First-principles data

CsCl-type RuAl was studied in r2SCAN, where its unit-cell volume equals 26.52 Å³, its number of formula units Z equals 1 and its volume per atom equals 13.26 Å³.